Computed values

* AgHgO4V (C2): DFT-r2SCAN RI for light linearly polarised in the direction θ = 68° (from z), φ = 180° (from x) 2.202, index of refraction for b-polarized light 2.203, RI for light linearly polarised in the direction θ = 22° (from z), φ = 0° (from x) 2.332
* zinc oxide (P6_3mc): DFT-r2SCAN n_o 2.115, refractive index n_c (E ∥ c) 2.118; vs experiment: ZnO (wurtzite, P63mc): refractive index 2.02 (single crystal, at 589 nm, in the basal plane, 298 K), refractive index 2.01 (single crystal, at 600 nm, along c)